DFT results

C14H14F2N2NiO10S2 in P-1 was studied in r2SCAN+rVV10, where its stiffness matrix element C45 equals 0.2 GPa, its stiffness matrix element C46 equals -0.7 GPa and its stiffness matrix element C56 equals -0.6 GPa.

CuFePt in P21/m was studied in r²SCAN, where its stiffness matrix element C46 equals 2.7 GPa.

Sc4SiTe3 in P2/c was studied in r²SCAN, where its stiffness matrix element C44 equals 47.5 GPa, its stiffness matrix element C55 equals 50.6 GPa, its stiffness matrix element C66 equals 39.0 GPa, its stiffness matrix element C15 equals -12.8 GPa, its stiffness matrix element C25 equals 9.9 GPa and its stiffness matrix element C35 equals -1.3 GPa.

NiO6Si2Zn in C2/c was studied in r2SCAN+U, where its stiffness matrix element C11 equals 181 GPa, its stiffness matrix element C12 equals 68.5 GPa, its stiffness matrix element C13 equals 62.7 GPa, its stiffness matrix element C22 equals 156 GPa, its stiffness matrix element C23 equals 87.0 GPa and its stiffness matrix element C33 equals 310 GPa.

SrPuO4 in C2/m was studied in r²SCAN, where its stiffness matrix element C11 equals 177 GPa, its stiffness matrix element C12 equals 122 GPa, its stiffness matrix element C13 equals 88.2 GPa, its stiffness matrix element C22 equals 214 GPa, its stiffness matrix element C23 equals 96.9 GPa and its stiffness matrix element C33 equals 212 GPa.

Within r²SCAN, Bi3CaO14Ru4 in C2 is found to have a stiffness matrix element C44 of 80.8 GPa, a stiffness matrix element C55 of 89.1 GPa, a stiffness matrix element C66 of 86.5 GPa, a stiffness matrix element C15 of -6.7 GPa, a stiffness matrix element C25 of 11.6 GPa and a stiffness matrix element C35 of -0.4 GPa.

Within r²SCAN, BaPb3 in R-3m is found to have a stiffness matrix element C11 of 52.4 GPa, a stiffness matrix element C12 of 21.3 GPa, a stiffness matrix element C13 of 21.4 GPa, a stiffness matrix element C33 of 57.2 GPa, a stiffness matrix element C44 of 17.4 GPa and a stiffness matrix element C14 of -1.4 GPa.

As2PSe3Y6 in C2/m was studied in r²SCAN, where its stiffness matrix element C46 equals -9.3 GPa.

Within r2SCAN+rVV10, La2ZnP in Cmcm is found to have a stiffness matrix element C11 of 89.9 GPa, a stiffness matrix element C12 of 31.7 GPa, a stiffness matrix element C13 of 61.0 GPa, a stiffness matrix element C22 of 91.0 GPa, a stiffness matrix element C23 of 38.4 GPa and a stiffness matrix element C33 of 99.1 GPa.

CoO24P6Ti4 in R-3 was studied in r2SCAN+U, where its stiffness matrix element C15 equals -2.2 GPa.

Within r²SCAN, CaNi3P2 in C2/m is found to have a stiffness matrix element C44 of 73.0 GPa, a stiffness matrix element C55 of 82.4 GPa, a stiffness matrix element C66 of 76.6 GPa, a stiffness matrix element C15 of -30.3 GPa, a stiffness matrix element C25 of 10.2 GPa and a stiffness matrix element C35 of -3.1 GPa.

CuGa5Rh6 in Cmmm was studied in r²SCAN, where its stiffness matrix element C44 equals 99.4 GPa, its stiffness matrix element C55 equals 102 GPa and its stiffness matrix element C66 equals 71.6 GPa.

Ca2PtGe3 in P6/mmm was studied in r²SCAN, where its stiffness matrix element C11 equals 190 GPa, its stiffness matrix element C12 equals 69.3 GPa, its stiffness matrix element C13 equals 21.9 GPa, its stiffness matrix element C33 equals 90.2 GPa and its stiffness matrix element C44 equals 31.2 GPa.

Within r2SCAN+rVV10, C20H28N4NiO14 in P-1 is found to have a stiffness matrix element C44 of 13.5 GPa, a stiffness matrix element C55 of 11.3 GPa, a stiffness matrix element C66 of 19.4 GPa, a stiffness matrix element C14 of 0.7 GPa, a stiffness matrix element C15 of -0.4 GPa and a stiffness matrix element C16 of 7.9 GPa.

Within r2SCAN+U+rVV10, B2F8Fe in C2/m is found to have a stiffness matrix element C44 of 14.3 GPa, a stiffness matrix element C55 of 20.7 GPa, a stiffness matrix element C66 of 6.1 GPa, a stiffness matrix element C15 of -12.6 GPa, a stiffness matrix element C25 of -5.7 GPa and a stiffness matrix element C35 of -0.7 GPa.

BaSrFe4O8 in P-31m was studied in r2SCAN+U, where its stiffness matrix element C11 equals 146 GPa, its stiffness matrix element C12 equals 91.9 GPa, its stiffness matrix element C13 equals 63.2 GPa, its stiffness matrix element C33 equals 133 GPa, its stiffness matrix element C44 equals 40.6 GPa and its stiffness matrix element C15 equals -1.5 GPa.